First-principles data

Q: What does HSE06 hybrid DFT give for Rb2MnSnCl6 (Fm-3m)?
A: The largest magnitude of the magnetisation integrated over one Mn-centred atomic sphere is 4.45 μ_B.

Task: estimate the HSE06 hybrid DFT result for La₃Mn₄CmO₁₂ (Pm, no. 6).
Answer: maximum magnitude of the sphere-integrated Cm moment 6.44 μ_B and largest magnitude of the magnetisation integrated over one Mn-centred atomic sphere 3.38 μ_B

Task: estimate the HSE06 hybrid DFT result for CsNaVCl₆ (C2, no. 5).
Answer: largest magnitude of the magnetisation integrated over one V-centred atomic sphere 0.95 μ_B

Task: estimate the HSE06 hybrid DFT result for Sc₂O (P3̄m1, no. 164).
Answer: largest magnitude of the magnetisation integrated over one Sc-centred atomic sphere 0.26 μ_B

Q: What does HSE06 hybrid DFT give for CaCrB₃O₇ (Cmme, no. 67)?
A: The largest magnitude of the magnetisation integrated over one Cr-centred atomic sphere is 2.43 μ_B.

Task: estimate the HSE06 hybrid DFT result for C₃₈H₃₀CuN₄O₄ (P1̄, no. 2).
Answer: largest magnitude of the magnetisation integrated over one Cu-centred atomic sphere 0.70 μ_B

Q: What does HSE06 hybrid DFT give for NaMnCl₅ (C2/c, no. 15)?
A: The largest magnitude of the magnetisation integrated over one Mn-centred atomic sphere is 3.22 μ_B and the largest magnitude of the magnetisation integrated over one Cl-centred atomic sphere is 0.16 μ_B.

Q: What does HSE06 hybrid DFT give for KCaCd2F8 (Pmmm)?
A: The largest magnitude of the magnetisation integrated over one F-centred atomic sphere is 0.48 μ_B.

Q: What does HSE06 hybrid DFT give for BaHg₂F₈ (C2, no. 5)?
A: The largest magnitude of the magnetisation integrated over one Hg-centred atomic sphere is 0.35 μ_B and the largest magnitude of the magnetisation integrated over one F-centred atomic sphere is 0.19 μ_B.

Task: estimate the HSE06 hybrid DFT result for Ca2FeTaO6 (P21/m).
Answer: largest magnitude of the magnetisation integrated over one Fe-centred atomic sphere 4.02 μ_B

Task: estimate the HSE06 hybrid DFT result for Nb₄O₅ (P4₂/nmc, no. 137).
Answer: largest magnitude of the magnetisation integrated over one Nb-centred atomic sphere 0.20 μ_B

Task: estimate the HSE06 hybrid DFT result for LiCo(SeO4)2 (C2/m).
Answer: largest magnitude of the magnetisation integrated over one Co-centred atomic sphere 3.12 μ_B and largest magnitude of the magnetisation integrated over one O-centred atomic sphere 0.10 μ_B